ZrTiWSi6 [P2]
functional: PBEsol
unit cell volume (9 atoms): 129.2 Å³

ZnCd4SSe4 [Imm2]
functional: LDA
unit cell volume: 512.5 Å³
number of formula units Z: 2
volume per atom: 25.63 Å³

BiSbCl4 [P1]
functional: r2SCAN+rVV10
unit cell volume (Z = 2): 336.5 Å³

lithium gallium sulfide (LiGaS2) [P-4m2]
functional: PBEsol+D3(BJ)
unit-cell volume (4 atoms): 76.76 Å³

cadmium indium sulfide (CdIn2S4) [R-3m]
functional: rev-vdW-DF2
conventional cell volume (hexagonal axes, 21 atoms): 458.9 Å³

Pd2CuIn [P4/mmm]
functional: PET-OMat-S (machine-learned potential)
conventional cell volume: 62.81 Å³
number of atoms in the cell: 4

MoPd8 [I4/mmm]
functional: r2SCAN
volume of the unit cell (Z = 2): 267.5 Å³

PSiF7 [P-1]
functional: rVV10
cell volume (18 atoms): 255.9 Å³

Au5Cu4Bi [P3m1]
functional: HSE06
unit cell volume: 175.8 Å³
number of atoms in the cell: 10
volume per atom: 17.58 Å³

Sc2AlN3 [C2/m]
functional: LAK
volume of the unit cell: 254.4 Å³
number of atoms in the cell: 24

c-boron phosphide
functional: PET-MAD-S 1.6+D3(BJ) (machine-learned potential)
volume of the conventional unit cell (8 atoms): 92.48 Å³

NaTe [Pbam]
functional: r2SCAN
cell volume (8 atoms): 231.3 Å³

MgHfNiZn [F-43m]
functional: PBEsol
cell volume V: 247.8 Å³
number of atoms in the cell: 16

BaCrHO2 [P4/mmm]
functional: r2SCAN
unit-cell volume (5 atoms): 60.70 Å³

thortveitite-type manganese(II) pyroarsenate
functional: r2SCAN+U+rVV10
unit cell volume: 276.8 Å³
number of atoms in the cell: 22

Ba4CoFe8O17 [C2]
functional: PBE+U
unit-cell volume: 825.6 Å³
number of atoms in the cell: 60